Simulation summary

rhombohedral lithium tantalum niobium oxide (Li8TaNb7O24) (R3, no. 146), Ta 4f7/2 core electrons
functional: HSE06
core-electron binding energy (CEBE) measured from the VB top: 22.26 eV

trigonal BaSbAsO6 (P312, no. 149), at 8 gigapascals
functional: LDA
lowest Γ-point phonon frequency excluding acoustic modes (imaginary reported as negative): 118.3 1/cm

orthorhombic SrB2O4 (Pbcn, no. 60)
functional: r2SCAN
theoretical band gap: 5.64 eV

orthorhombic strontium gold germanide (Sr2Au3Ge5) (Ibam, no. 72)
functional: r2SCAN
average volume per atom: 21.6 Å³ per atom

rhombohedral bismuth aluminum fluoride (BiAlF6) (R-3, no. 148)
functional: SevenNet-l3i5 (machine-learned potential)
E_f: -3.03 eV atom⁻¹

tetragonal Rh2VGa intermetallic (I4/mmm, no. 139)
functional: r2SCAN
elastic tensor component C11: 298 GPa
elastic tensor component C12: 191 GPa
elastic tensor component C13: 188 GPa
elastic tensor component C33: 327 GPa
elastic tensor component C44: 102 GPa
elastic tensor component C66: 156 GPa

cubic TiCo4Ga intermetallic (F-43m, no. 216)
functional: r2SCAN
ε″ (interband, 0.5 eV): 78
ε″ (interband, 0.75 eV): 54
ε″ (interband, 1 eV): 43
ε″ (interband, 1.25 eV): 52
ε″ (interband, 1.5 eV): 37
ε″ (interband, 2 eV): 27

CdSTe (Te content 37.5%) (P6_3mc, no. 186), statistically disordered mixed crystal
functional: r2SCAN+rVV10
energy of mixing: 27.9 meV per atom
regular-solution interaction parameter: 0.238 eV per shared site
density: 5.30 g/cm^3
relative excess volume V^E/V_Vegard: -0.5 %